Calculated properties

Calculations on CaLaAuCu (F-43m) with SCAN yield a theoretical band gap Eg of 0.00 eV.
Calculations on MgZn5Te6 (P3m1) (under biaxial strain of -1.6% in the (10-10) plane) with GW (G₀W₀@PBEsol) yield a theoretical Eg (direct) of 2.233 eV.